Simulation summary

r2SCAN+rVV10 gives silicon diselenide (100)/potassium sulfate (100) a work of separation of 0.194 J/m², a shortest distance across of 3.11 Å and an interface dipole of 0.524 eV. r2SCAN+rVV10 gives Pt3Sn(111) on top of β-NaFeO2-structured lithium gallate (010) (remark: this method failed a lab check: a work of adhesion's change between two substrates) a work of separation of 1.52 J/m², a work of adhesion (at most twice the metal's surface energy) of 1.52 J/m² and a contact angle of 96 degrees. r2SCAN+rVV10 gives F-43m SiGe(110) on C2/m Zn2V2O7(021) a work of separation of 1.78 J/m², a shortest distance across of 1.65 Å and an interface dipole of -0.421 eV. r2SCAN+rVV10 gives diiron boride (101)/yttrium fluorosulfide (10-10) (remark: this method failed a lab check: work of separation) a work of separation of 0.899 J/m². r2SCAN+rVV10 predicts that cobalt disilicide (110)/calcium hydride iodide (001) (remark: this method failed a lab check: work of separation) has a work of separation of 0.28 J/m². r2SCAN+rVV10 predicts that AlGaN2(100) [wurtzite (11-20)]/Si3Ge(112) [diamond structure (110)] has a work of separation of 2.36 J/m², a shortest distance across of 1.78 Å and an interface dipole of -0.56 eV. r2SCAN+rVV10 gives Pnma Sb2S3(100) on Pnma YScO3(001) a work of separation of 0.69 J/m², a shortest distance across of 2.12 Å and an interface dipole of 0.44 eV. r2SCAN+rVV10 gives nickel disilicide (111)/yttrium monosilicide (010) a work of separation of 2.11 J/m², a shortest distance across of 2.71 Å and a contact potential of 2.17 eV. r2SCAN+rVV10 predicts that PdGa(100)/BaAg2(011) has a work of separation of 1.51 J/m², a shortest distance across of 2.58 Å and a contact potential of 2.12 eV. r2SCAN+rVV10 gives TaIr3(100)/platinum diphosphide (100) (remark: this method failed a lab check: work of separation) a work of separation of 4.53 J/m². r2SCAN+rVV10 gives MgAl2Se4(0001)/neodymium niobate (22-1) a work of separation of 0.516 J/m², a shortest distance across of 1.87 Å and an interface dipole of 0.377 eV. r2SCAN+rVV10 gives potassium(110) on top of Mg-terminated cubic perovskite-structured potassium magnesium fluoride (001) (remark: this method failed a lab check: a work of adhesion's change between two substrates) a work of separation of 0.30 J/m², a work of adhesion (at most twice the metal's surface energy) of 0.26 J/m² and a contact angle of 0 degrees. r2SCAN+rVV10 gives barium oxide (100)/molybdenum diselenide (0001) a work of separation of 0.433 J/m², a shortest distance across of 3.53 Å and an interface dipole of -0.972 eV. r2SCAN+rVV10 gives Cu3Au(111) on top of zircon-structured yttrium orthovanadate (110) (remark: this method failed a lab check: a work of adhesion's change between two substrates) a work of separation of 0.61 J/m², a work of adhesion (at most twice the metal's surface energy) of 0.61 J/m² and a contact angle of 129 degrees. r2SCAN+rVV10 gives Fd-3m LaNi2(110) on Pnma CaTiO3(100) (remark: this method failed a lab check: work of separation) a work of separation of 1.61 J/m². r2SCAN+rVV10 gives Hf5Si3(10-10)/palladium disulfide (001) (remark: this method failed a lab check: work of separation) a work of separation of 3.01 J/m².